DFT results

| Compound | Space group | Functional | Remark | Result |
|---|---|---|---|---|
| rutile VO2 | P42/mnm | SevenNet-l3i5 (machine-learned potential) | doubtful: it relaxed to a cell whose proportions differ from the given one's by over 8% | conventional cell volume 61.86 Å³; number of formula units Z 2; volume per atom 10.31 Å³ |
| Rb₂AuMnCl₆ | P3̄m1 | PBE | - | unit cell volume (10 atoms) 283.6 Å³ |
| WPd₈ | I4/mmm | PBEsol | - | unit cell volume 261.7 Å³; number of atoms in the cell 18 |
| ZrW₄Se₁₀ | P3̄m1 | rev-vdW-DF2 | - | unit cell volume (Z = 1) 317.2 Å³ |
| barium digermanide (BaGe₂) | P6/mmm | r2SCAN+rVV10 | - | volume of the conventional unit cell (3 atoms) 83.55 Å³; volume per atom 27.85 Å³ |
| Ge₂SiC | P3m1 | GFN1-xTB (tight binding) | - | volume of the unit cell (4 atoms) 72.58 Å³ |
| KNiAs | C2/m | r2SCAN+rVV10 | - | volume of the unit cell 293.4 Å³; number of atoms in the cell 12 |
| Ga5AlN6 | R3 | PET-OMat-S (machine-learned potential) | - | cell volume V (hexagonal axes, 36 atoms) 416.2 Å³ |
| InHBr | C2/m | r2SCAN | - | volume of the conventional unit cell (12 atoms) 393.6 Å³; volume per atom 32.80 Å³ |
| Sc₂PdCu | P4/mmm | r2SCAN | - | volume of the conventional unit cell (4 atoms) 69.64 Å³; volume per atom 17.41 Å³ |
| Co₅Pt₂ | C2/m | EAM (force field) | - | unit cell volume 168.1 Å³; number of atoms in the cell 14; volume per atom 12.00 Å³ |
| AgCNSe | Pnnm | PBEsol | - | volume of the unit cell (Z = 4) 348.9 Å³; volume per atom 21.81 Å³ |